With DFT (r2SCAN), we obtain for ekanite (Ca₂ThSi₈O₂₀) (at 300 kelvin) a frequency below which heat is carried in 100 nm grains (90%) of 625 cm-1.